compound; space group; system; functional; result
In2Po5; C2/m; -; r2SCAN+rVV10; "energy above the hull (EAH) 0.0 meV per atom; E_coh 2.71 eV atom⁻¹; density 8.14 g/cm3; spin-orbit-corrected formation energy per atom -0.149 eV atom⁻¹"
Pa6NpN12; R-3; -; HSE06; calculated band gap 2.80 eV
RbKCdPb; Ama2; -; r2SCAN shifted to the HSE06 gap; "calculated absorption onset energy minus bandgap 0.27 eV; direct-transition absorption onset at α = 10 × 10⁴ cm⁻¹ 1.40 eV; absorption coefficient at 589 nm from direct transitions 79 per μm; limiting efficiency of a 0.5-micrometre-thick solar cell based on the direct absorption spectrum 6.3 %"
scottyite (BaCu2Si2O7); -; at a temperature of 300 K; r²SCAN; "lattice contribution to the thermal conductivity along a within one grain of size 100 nm 1.9 W m⁻¹ K⁻¹; κ_L along b in a single 100 nm grain 3.0 W m⁻¹ K⁻¹; c-axis κ_ph within one 100 nm crystallite 3.1 W m⁻¹ K⁻¹"
PbCdOCl2; P21/c; -; r²SCAN; "electronic part of the relative permittivity (ε_el) 4.04; ionic contribution to the dielectric constant 9.45; refractive index 2.01; Δn 0.028; sub-gap reflectivity R 0.113; electronic polarizability α_e 13.8 Å³ per formula unit"
MgZnSeTe; Cc; -; BEEF-vdW; V/N 28.9 Å^3/atom
TiRh2Cu; Pmmn; -; r²SCAN; "principal component of the electric field gradient at the titanium site -0.01 ×10²¹ V/m²; principal component of the electric field gradient at the rhodium site -1.73 ×10²¹ V/m²; η_Q(Rh) 0.83; principal component of the electric field gradient at the copper site 0.10 ×10²¹ V/m²; η_Q(Cu) 0.19; magnitude of e²qQ/h at the Cu site 0.507 MHz"
Ti2VGaC; P4/mmm; -; r²SCAN; "mean Bader charge on titanium atoms 1.37 e; mean Bader charge on vanadium atoms 0.90 e; mean Bader charge on gallium atoms -1.38 e; mean Bader charge on carbon atoms -2.25 e"